{"compound": "Fe2Mo3O12", "space_group": "Pbcn", "method": "a learned potential, at 300 K with vibrations, on a structure that the potential relaxed and DFT didn't", "volume at room temperature from a machine-learned potential including vibrational effects [Å³ per atom]": 16.33}
{"compound": "tetragonal Mg3Rh5Si2", "space_group": "P4/mbm", "method": "a learned potential, at 300 K with vibrations, on a structure that the potential relaxed and DFT didn't", "volume at room temperature from a machine-learned potential including vibrational effects [Å³ per atom]": 14.80}
{"compound": "Tm4PdCuHg2", "space_group": "P4/mmm", "method": "a learned potential, at 300 K with vibrations, on a structure that the potential relaxed and DFT didn't", "volume at room temperature from a machine-learned potential including vibrational effects [Å³ per atom]": 22.16}
{"compound": "hexagonal HoPd6Ge3", "space_group": "P-6m2", "method": "a learned potential, at 300 K with vibrations, on a structure that the potential relaxed and DFT didn't", "volume at room temperature from a machine-learned potential including vibrational effects [Å³ per atom]": 16.50}
{"compound": "hexagonal Be3B2N", "space_group": "P-6m2", "method": "a learned potential, at 300 K with vibrations, on a structure that the potential relaxed and DFT didn't", "volume at room temperature from a machine-learned potential including vibrational effects [Å³ per atom]": 7.23}